When a vacant scandium site (VSc) in MgScGaO4 (Imma) (in the growth that favours it most) is calculated with r2SCAN with HSE06 band edges, the formation energy with Fermi level at valence band top (charge +2) is 4.05 eV, the formation energy with Fermi level at valence band top (charge +1) is 5.00 eV, the formation energy with Fermi level at valence band top (charge -2) is 8.15 eV and the formation energy with Fermi level at valence band top (charge -3) is 11.03 eV. When a substitutional zirconium impurity at the bismuth site (ZrBi) in bismuth platinate (Bi2Pt2O7) (Fd-3m) (in equilibrium with the phases into which the crystal would decompose) is calculated with r2SCAN with HSE06 band edges (remark: further charges may be stable), the formation energy with Fermi level at valence band top (charge +1) is -0.22 eV. When a vacant calcium site (VCa) in zircon-type calcium chromate(VI) (in the growth that favours it most) is calculated with r2SCAN with HSE06 band edges, the formation energy with Fermi level at valence band top (charge -1) is 6.30 eV and the formation energy with Fermi level at valence band top (charge -2) is 8.26 eV. We ran r2SCAN+rVV10 with HSE06 band edges on a substitutional nitrogen impurity at the tellurium site (NTe) in ordered Sr0.25Ca0.75Te (Cmmm) (site 4i at 0 0.25 0, in the growth that favours it most) and found that its formation energy with Fermi level at valence band top (charge +1) is 2.57 eV, its formation energy with Fermi level at valence band top (charge 0) is 2.87 eV and its formation energy with Fermi level at valence band top (charge -1) is 3.33 eV. When Be on Li's site in LiBeN (P21/c) (in the growth that favours it most) is calculated with r2SCAN with HSE06 band edges (remark: further charges may be stable), the formation energy with Fermi level at valence band top (charge +1) is -1.76 eV and the formation energy with Fermi level at valence band top (charge -1) is 6.16 eV. We ran r2SCAN+rVV10 with HSE06 band edges on a substitutional rhenium impurity at the tungsten site (ReW) in 2H-tungsten(IV) sulfide (P63/mmc) (in the growth that favours it most) and found that its formation energy with Fermi level at valence band top (charge +1) is 0.07 eV and its formation energy with Fermi level at valence band top (charge -1) is 2.62 eV. We ran r2SCAN+rVV10 with HSE06 band edges on Sn vacancy in Ag2SnSe2S (Cmc21) (in the growth that favours it most) and found that its formation energy with Fermi level at valence band top (charge -1) is 1.83 eV, its formation energy with Fermi level at valence band top (charge -2) is 2.89 eV and its formation energy with Fermi level at valence band top (charge -3) is 4.23 eV. We ran r2SCAN with HSE06 band edges on a substitutional silicon impurity at the aluminum site (SiAl) in CuAu-ordered Ga0.5Al0.5N (in the growth that favours it most) and found that its formation energy with Fermi level at valence band top (charge +1) is -2.54 eV and its formation energy with Fermi level at valence band top (charge 0) is 1.58 eV. When Sb vacancy in Ca2Sb2S5 (P21/c) (site 4e at 0.12 0.74 0.57, in the growth that favours it most) is calculated with r2SCAN+rVV10 with HSE06 band edges, the formation energy with Fermi level at valence band top (charge +2) is 1.27 eV, the formation energy with Fermi level at valence band top (charge +1) is 1.01 eV, the formation energy with Fermi level at valence band top (charge 0) is 1.90 eV, the formation energy with Fermi level at valence band top (charge -1) is 2.24 eV, the formation energy with Fermi level at valence band top (charge -2) is 3.09 eV and the formation energy with Fermi level at valence band top (charge -3) is 4.40 eV. When a substitutional silicon impurity at the gallium site (SiGa) in AgZn3GaS5 (P1) (site 1a at 0.51 0.73 0.2, in the growth that favours it most) is calculated with r2SCAN with HSE06 band edges, the formation energy with Fermi level at valence band top (charge +1) is -0.96 eV and the formation energy with Fermi level at valence band top (charge -1) is 4.58 eV. We ran r2SCAN with HSE06 band edges on Nd on Na's site in Na2PtH6 (Fm-3m) (in equilibrium with the phases into which the crystal would decompose) and found that its formation energy with Fermi level at valence band top (charge +2) is -5.37 eV, its formation energy with Fermi level at valence band top (charge +1) is -1.99 eV, its formation energy with Fermi level at valence band top (charge 0) is 2.12 eV and its formation energy with Fermi level at valence band top (charge -1) is 7.13 eV. We ran r2SCAN with HSE06 band edges on a vacant silicon site (VSi) in Ca5Si2N6 (C2/m) (site 4i at 0.33 0 0.43, in the growth that favours it most) and found that its formation energy with Fermi level at valence band top (charge -4) is 11.07 eV.